Computed values

Sr2FePtO6 in #14
functional: r²SCAN
energy above the ground-state hull: 37 meV/atom
cohesive energy: 5.06 eV atom⁻¹
DOS(EF): 0.61 per eV per atom
bare linear specific-heat coefficient γb: 14.4 mJ/(mol K²)
calculated density: 7.15 g cm⁻³
formation energy E_f calculated with spin–orbit coupling (SOC): -1.985 eV atom⁻¹

Y8ZnAs3Te4 in R-3m
functional: r2SCAN+rVV10
energy above the ground-state hull: 29 meV/atom
cohesive energy: 5.04 eV atom⁻¹
DOS(EF): 0.22 per eV per atom
bare linear specific-heat coefficient γb: 8.3 mJ/(mol K²)
calculated density: 5.85 g cm⁻³
formation energy E_f calculated with spin–orbit coupling (SOC): -1.557 eV atom⁻¹

NbMn3Rh4 in P4/mmm
functional: r²SCAN
energy above the ground-state hull: 0.0 meV/atom
cohesive energy: 5.26 eV atom⁻¹
DOS(EF): 0.25 per eV per atom
bare linear specific-heat coefficient γb: 4.72 mJ/(mol K²)
calculated density: 9.52 g cm⁻³

LaNiAuSn2 in #129
functional: r²SCAN
energy above the ground-state hull: 0.0 meV/atom
cohesive energy: 4.38 eV atom⁻¹
DOS(EF): 0.36 per eV per atom
bare linear specific-heat coefficient γb: 4.30 mJ/(mol K²)
calculated density: 9.55 g cm⁻³
formation energy E_f calculated with spin–orbit coupling (SOC): -0.675 eV atom⁻¹

MoNi2Rh in Pnma
functional: r²SCAN
energy above the ground-state hull: 0.0 meV/atom
cohesive energy: 5.23 eV atom⁻¹
DOS(EF): 0.68 per eV per atom
bare linear specific-heat coefficient γb: 6.36 mJ/(mol K²)
calculated density: 10.56 g cm⁻³

Y3Cu2Al in P4/mmm
functional: r²SCAN
energy above the ground-state hull: 31 meV/atom
cohesive energy: 4.25 eV atom⁻¹
DOS(EF): 0.61 per eV per atom
bare linear specific-heat coefficient γb: 8.64 mJ/(mol K²)
calculated density: 5.37 g cm⁻³

Mg2CuIn2 in #72
functional: r²SCAN
energy above the ground-state hull: 83 meV/atom
cohesive energy: 2.47 eV atom⁻¹
DOS(EF): 0.39 per eV per atom
bare linear specific-heat coefficient γb: 4.65 mJ/(mol K²)
calculated density: 5.39 g cm⁻³

Ba2LaGeSe5 in #36
functional: r2SCAN+rVV10
energy above the ground-state hull: 39 meV/atom
cohesive energy: 4.74 eV atom⁻¹
DOS(EF): 0.04 per eV per atom
bare linear specific-heat coefficient γb: 0.99 mJ/(mol K²)
calculated density: 5.30 g cm⁻³

Au2Si in #225
functional: r²SCAN
energy above the ground-state hull: 63 meV/atom
cohesive energy: 3.79 eV atom⁻¹
DOS(EF): 0.35 per eV per atom
bare linear specific-heat coefficient γb: 2.46 mJ/(mol K²)
calculated density: 13.07 g cm⁻³
formation energy E_f calculated with spin–orbit coupling (SOC): 0.030 eV atom⁻¹

AsTe3 in R-3m
functional: r2SCAN+rVV10
energy above the ground-state hull: 100 meV/atom
cohesive energy: 2.55 eV atom⁻¹
DOS(EF): 0.52 per eV per atom
bare linear specific-heat coefficient γb: 4.92 mJ/(mol K²)
calculated density: 6.69 g cm⁻³
formation energy E_f calculated with spin–orbit coupling (SOC): 0.093 eV atom⁻¹

HfNb2 in I4/mmm
functional: r²SCAN
energy above the ground-state hull: 42 meV/atom
cohesive energy: 6.37 eV atom⁻¹
DOS(EF): 1.33 per eV per atom
bare linear specific-heat coefficient γb: 9.42 mJ/(mol K²)
calculated density: 10.38 g cm⁻³
formation energy E_f calculated with spin–orbit coupling (SOC): 0.038 eV atom⁻¹

Y2Zr4In3N3 in #15
functional: r²SCAN
energy above the ground-state hull: 23 meV/atom
cohesive energy: 5.62 eV atom⁻¹
DOS(EF): 0.30 per eV per atom
bare linear specific-heat coefficient γb: 8.4 mJ/(mol K²)
calculated density: 6.93 g cm⁻³